tetragonal NaCuIn2Se4 (sodium copper indium selenide) in I-42m
functional: MACE-MPA-0 (machine-learned potential)
conventional cell volume: 451.6 Å³
number of atoms in the cell: 16

tetragonal intermetallic CoAu3AgCd3 in P4mm
functional: PET-OMat-S (machine-learned potential)
volume of the unit cell: 144.9 Å³
number of atoms in the cell: 8